## monoclinic Li<sub>2</sub>Al<sub>2</sub>W<sub>3</sub>TeO<sub>16</sub> (P2)
r²SCAN, harmonic, at constant volume results
molar heat capacity at constant volume at 298 K (harmonic, r²SCAN): 418 J/(mol K)

## triclinic palladium germanide (Pd<sub>4</sub>Ge) (P-1)
r²SCAN, harmonic, at constant volume results
molar heat capacity at constant volume at 298 K (harmonic, r²SCAN): 119.5 J/(mol K)

## tetragonal copper silicide (Cu<sub>8</sub>Si) (I4/mmm)
r²SCAN, harmonic, at constant volume results
molar heat capacity at constant volume at 298 K (harmonic, r²SCAN): 210.6 J/(mol K)

## monoclinic Tl<sub>3</sub>In<sub>3</sub>Se<sub>2</sub>S<sub>4</sub> (C2/m)
r²SCAN, harmonic, at constant volume results
molar heat capacity at constant volume at 298 K (harmonic, r²SCAN): 287 J/(mol K)

## tetragonal BeSiS<sub>3</sub> (P4<sub>2</sub>/mnm)
r²SCAN, harmonic, at constant volume results
molar heat capacity at constant volume at 298 K (harmonic, r²SCAN): 97.5 J/(mol K)

## rhombohedral praseodymium magnesium nickel oxide (Pr<sub>2</sub>MgNiO<sub>6</sub>) (R-3), element: Ni
r²SCAN, harmonic, at constant volume results
molar heat capacity at constant volume at 298 K (harmonic, r²SCAN): 191 J/(mol K)

## triclinic cesium indium telluride (CsIn<sub>2</sub>Te<sub>4</sub>) (P-1)
r²SCAN+rVV10, harmonic, at constant volume results
molar heat capacity at constant volume at 298 K (harmonic, r²SCAN): 170.8 J/(mol K)

## orthorhombic tantalum tungsten boride (TaW<sub>2</sub>B) (Cmcm)
r²SCAN, harmonic, at constant volume results
molar heat capacity at constant volume at 298 K (harmonic, r²SCAN): 86.0 J/(mol K)

## La2Ni3Rh (R-3m)
r²SCAN, harmonic, at constant volume results
molar heat capacity at constant volume at 298 K (harmonic, r²SCAN): 144.6 J/(mol K)

## tetragonal BiCu<sub>16</sub>B<sub>15</sub>Se<sub>32</sub> (I-4)
r²SCAN, harmonic, at constant volume results
molar heat capacity at constant volume at 298 K (harmonic, r²SCAN): 1382 J/(mol K)

## orthorhombic calcium nickel oxide (CaNi<sub>2</sub>O<sub>4</sub>) (Pnma)
r²SCAN, harmonic, at constant volume results
molar heat capacity at constant volume at 298 K (harmonic, r²SCAN): 137.9 J/(mol K)

## triclinic Cs<sub>2</sub>Al<sub>2</sub>OSe<sub>3</sub> (P-1)
r²SCAN, harmonic, at constant volume results
molar heat capacity at constant volume at 298 K (harmonic, r²SCAN): 176.8 J/(mol K)

## YScSe3 (Pnma)
r²SCAN, harmonic, at constant volume results
molar heat capacity at constant volume at 298 K (harmonic, r²SCAN): 118.5 J/(mol K)

## KAlTe2 (I4/mcm)
r²SCAN, harmonic, at constant volume results
molar heat capacity at constant volume at 298 K (harmonic, r²SCAN): 94.8 J/(mol K)

## Mg2NbN3 (C2/c)
r²SCAN, harmonic, at constant volume results
molar heat capacity at constant volume at 298 K (harmonic, r²SCAN): 107.4 J/(mol K)

## BaSnIr2O6 (C2/m)
r²SCAN, harmonic, at constant volume results
molar heat capacity at constant volume at 298 K (harmonic, r²SCAN): 191 J/(mol K)

## hexagonal KAu<sub>2</sub>Cd<sub>3</sub> intermetallic (P6/mmm)
r²SCAN, harmonic, at constant volume results
molar heat capacity at constant volume at 298 K (harmonic, r²SCAN): 147.0 J/(mol K)

## c-boron monophosphide (BP)
r²SCAN, harmonic, at constant volume results
molar heat capacity at constant volume at 298 K (harmonic, r²SCAN): 28.8 J/(mol K)
expt.: heat capacity = 29.6 J/(mol K) (cubic)

## scheelite-type CaZnF<sub>4</sub>
r²SCAN, harmonic, at constant volume results
molar heat capacity at constant volume at 298 K (harmonic, r²SCAN): 129.0 J/(mol K)

## cubic magnesium selenide (MgSe) (P-43m)
r²SCAN, harmonic, at constant volume results
molar heat capacity at constant volume at 298 K (harmonic, r²SCAN): 45.8 J/(mol K)
expt.: MgSe (rock salt, Fm-3m): heat capacity = 47.98 J/(mol K) (298 K)

## orthorhombic zirconium zinc oxide (Zr<sub>3</sub>ZnO) (Cmcm)
r²SCAN, harmonic, at constant volume results
molar heat capacity at constant volume at 298 K (harmonic, r²SCAN): 113.0 J/(mol K)

## tetragonal magnesium zinc oxide (MgZn<sub>3</sub>O<sub>4</sub>) (I4/mmm)
r²SCAN, harmonic, at constant volume results
molar heat capacity at constant volume at 298 K (harmonic, r²SCAN): 164.8 J/(mol K)

## trigonal IrZn<sub>5</sub> intermetallic (P3m1), element: Zn
r²SCAN, harmonic, at constant volume results
molar heat capacity at constant volume at 298 K (harmonic, r²SCAN): 143.4 J/(mol K)

## orthorhombic copper telluride (Cu<sub>2</sub>Te<sub>3</sub>) (Pmma), element: Cu
r²SCAN, harmonic, at constant volume results
molar heat capacity at constant volume at 298 K (harmonic, r²SCAN): 121.5 J/(mol K)

## monoclinic NaLiSrMgF<sub>6</sub> (P2<sub>1</sub>)
r²SCAN, harmonic, at constant volume results
molar heat capacity at constant volume at 298 K (harmonic, r²SCAN): 214 J/(mol K)

## Pb3In4O12 (P-1)
r²SCAN+rVV10, harmonic, at constant volume results
molar heat capacity at constant volume at 298 K (harmonic, r²SCAN): 380 J/(mol K)

## Hf2TeSe (P-6m2), element: Te
r²SCAN+rVV10, harmonic, at constant volume results
molar heat capacity at constant volume at 298 K (harmonic, r²SCAN): 95.2 J/(mol K)

## Tl2Ag2GeTe4 (Fmm2)
r²SCAN+rVV10, harmonic, at constant volume results
molar heat capacity at constant volume at 298 K (harmonic, r²SCAN): 219.6 J/(mol K)

## monoclinic Tb<sub>3</sub>Ge<sub>2</sub>ReO<sub>12</sub> (C2/c), element: Ge
r²SCAN, harmonic, at constant volume results
molar heat capacity at constant volume at 298 K (harmonic, r²SCAN): 331 J/(mol K)

## Li2SrSiTe4 (I-42m)
r²SCAN+rVV10, harmonic, at constant volume results
molar heat capacity at constant volume at 298 K (harmonic, r²SCAN): 184.8 J/(mol K)

## monoclinic titanium vanadium carbide (Ti<sub>2</sub>V<sub>2</sub>C<sub>3</sub>) (C2/m)
r²SCAN, harmonic, at constant volume results
molar heat capacity at constant volume at 298 K (harmonic, r²SCAN): 120.4 J/(mol K)

## rhombohedral MnCo<sub>4</sub>Al<sub>5</sub> intermetallic (R-3m)
r²SCAN, harmonic, at constant volume results
molar heat capacity at constant volume at 298 K (harmonic, r²SCAN): 216 J/(mol K)